First-principles data

With r2SCAN+U, we obtain for K4MnMo4O15 (space group No. 147) (for T = 300 K) an intragranular κ_lat along the a axis (grain size 100 nm) of 0.93 W m-1 K-1, a lattice contribution to the thermal conductivity along b within one grain of size 100 nm of 0.93 W m-1 K-1 and a lattice thermal conductivity along the c axis within a single 100 nm grain of 0.71 W m-1 K-1. Calculations on Sr2InAlO5 (space group Cmc21) (at 600 K) with r²SCAN yield an intragranular κ_lat along the a axis (grain size 100 nm) of 3.7 W m-1 K-1, a lattice contribution to the thermal conductivity along b within one grain of size 100 nm of 1.3 W m-1 K-1 and a lattice thermal conductivity along the c axis within a single 100 nm grain of 1.5 W m-1 K-1. Calculations on Sc2VO4(AsO4) (space group No. 119) (for T = 300 K) with r²SCAN yield an intragranular κ_lat along the a axis (grain size 100 nm) of 3.8 W m-1 K-1, a lattice contribution to the thermal conductivity along b within one grain of size 100 nm of 3.8 W m-1 K-1 and a lattice thermal conductivity along the c axis within a single 100 nm grain of 3.6 W m-1 K-1. Calculations on CuIn5S8 (space group C2) (at 300 K) with r²SCAN yield an intragranular κ_lat along the a axis (grain size 100 nm) of 2.3 W m-1 K-1, a lattice contribution to the thermal conductivity along b within one grain of size 100 nm of 2.8 W m-1 K-1 and a lattice thermal conductivity along the c axis within a single 100 nm grain of 2.3 W m-1 K-1. Calculations on RbCuGaF6 (space group No. 5) (for T = 300 K) with r²SCAN yield an intragranular κ_lat along the a axis (grain size 100 nm) of 1.3 W m-1 K-1, a lattice contribution to the thermal conductivity along b within one grain of size 100 nm of 1.4 W m-1 K-1 and a lattice thermal conductivity along the c axis within a single 100 nm grain of 0.71 W m-1 K-1. Calculations on EuCdB5O10 (space group No. 14) (for T = 300 K) with r²SCAN yield an intragranular κ_lat along the a axis (grain size 100 nm) of 2.2 W m-1 K-1, a lattice contribution to the thermal conductivity along b within one grain of size 100 nm of 2.2 W m-1 K-1 and a lattice thermal conductivity along the c axis within a single 100 nm grain of 1.9 W m-1 K-1. Calculations on Y2TiVO6 (space group P21/c) (at 300 K) with r2SCAN+U yield an intragranular κ_lat along the a axis (grain size 100 nm) of 3.6 W m-1 K-1, a lattice contribution to the thermal conductivity along b within one grain of size 100 nm of 3.6 W m-1 K-1 and a lattice thermal conductivity along the c axis within a single 100 nm grain of 3.4 W m-1 K-1. Calculations on Ca2ZnBiSb (space group No. 36) (for T = 300 K) with r2SCAN+rVV10 yield an intragranular κ_lat along the a axis (grain size 100 nm) of 1.2 W m-1 K-1, a lattice contribution to the thermal conductivity along b within one grain of size 100 nm of 0.70 W m-1 K-1 and a lattice thermal conductivity along the c axis within a single 100 nm grain of 0.81 W m-1 K-1. Calculations on CaNb2O3(PO4)2 (space group C2/c) (at 300 K) with r²SCAN yield an intragranular κ_lat along the a axis (grain size 100 nm) of 3.0 W m-1 K-1, a lattice contribution to the thermal conductivity along b within one grain of size 100 nm of 1.8 W m-1 K-1 and a lattice thermal conductivity along the c axis within a single 100 nm grain of 2.6 W m-1 K-1. With r2SCAN+U, we obtain for NiCoP4O12 (space group No. 15) (for T = 600 K) an intragranular κ_lat along the a axis (grain size 100 nm) of 1.1 W m-1 K-1, a lattice contribution to the thermal conductivity along b within one grain of size 100 nm of 1.2 W m-1 K-1 and a lattice thermal conductivity along the c axis within a single 100 nm grain of 1.1 W m-1 K-1. Calculations on IrSF (space group No. 160) (for T = 300 K) with r2SCAN+rVV10 yield an intragranular κ_lat along the a axis (grain size 100 nm) of 21 W m-1 K-1, a lattice contribution to the thermal conductivity along b within one grain of size 100 nm of 21 W m-1 K-1 and a lattice thermal conductivity along the c axis within a single 100 nm grain of 1.1 W m-1 K-1. With r²SCAN, we obtain for Sr2H3I (space group No. 164) (for T = 300 K) an intragranular κ_lat along the a axis (grain size 100 nm) of 1.8 W m-1 K-1, a lattice contribution to the thermal conductivity along b within one grain of size 100 nm of 1.8 W m-1 K-1 and a lattice thermal conductivity along the c axis within a single 100 nm grain of 1.6 W m-1 K-1. Calculations on LuBiO4 (space group C2/c) (at 600 K) with r²SCAN yield an intragranular κ_lat along the a axis (grain size 100 nm) of 2.2 W m-1 K-1, a lattice contribution to the thermal conductivity along b within one grain of size 100 nm of 1.5 W m-1 K-1 and a lattice thermal conductivity along the c axis within a single 100 nm grain of 2.1 W m-1 K-1. Calculations on Ca2VN3 (space group No. 15) (for T = 300 K) with r²SCAN yield an intragranular κ_lat along the a axis (grain size 100 nm) of 2.9 W m-1 K-1, a lattice contribution to the thermal conductivity along b within one grain of size 100 nm of 2.6 W m-1 K-1 and a lattice thermal conductivity along the c axis within a single 100 nm grain of 2.7 W m-1 K-1. With r²SCAN, we obtain for Sm2SnS5 (space group No. 55) (for T = 300 K) an intragranular κ_lat along the a axis (grain size 100 nm) of 1.7 W m-1 K-1, a lattice contribution to the thermal conductivity along b within one grain of size 100 nm of 2.3 W m-1 K-1 and a lattice thermal conductivity along the c axis within a single 100 nm grain of 3.4 W m-1 K-1. Calculations on Ca2ScSbO6 (space group P21/c) (at 300 K) with r²SCAN yield an intragranular κ_lat along the a axis (grain size 100 nm) of 4.5 W m-1 K-1, a lattice contribution to the thermal conductivity along b within one grain of size 100 nm of 4.6 W m-1 K-1 and a lattice thermal conductivity along the c axis within a single 100 nm grain of 4.9 W m-1 K-1. With r²SCAN, we obtain for Gd2GeB2O8 (space group No. 60) (for T = 600 K) an intragranular κ_lat along the a axis (grain size 100 nm) of 2.7 W m-1 K-1, a lattice contribution to the thermal conductivity along b within one grain of size 100 nm of 3.1 W m-1 K-1 and a lattice thermal conductivity along the c axis within a single 100 nm grain of 1.9 W m-1 K-1. Calculations on YVSe4 (space group No. 2) (for T = 600 K) with r2SCAN+rVV10 yield an intragranular κ_lat along the a axis (grain size 100 nm) of 0.94 W m-1 K-1, a lattice contribution to the thermal conductivity along b within one grain of size 100 nm of 0.72 W m-1 K-1 and a lattice thermal conductivity along the c axis within a single 100 nm grain of 0.31 W m-1 K-1.